Calculated properties

- tetragonal CrCu2ZnN (P4/mmm, #123), (001)-plane biaxial strain: -1.5%: PBEsol net magnetization 0.24 μB per atom
- Ni3Co2Cu (P-3m1): LDA net magnetization 0.81 μB per atom